Computed values

formula	space group	theory	remark	top zone-centre optical mode [cm-1]
cubic F6InKNaRb	F-43m, cubic	r²SCAN	without LO-TO splitting	525